monoclinic hafnia (P2₁/c), Sr on the Hf site next to an O-site vacancy by r2SCAN meta-GGA (remark: the host may rearrange around Sr_Hf–v_O(+2); a lower state of Sr_Hf–v_O(+2) may be missing; the host may rearrange around Sr_Hf(0)) => association energy (positive = bound) for Sr_Hf⁰ + V_O⁺² → (Sr_Hf–V_O)⁺² 1.11 eV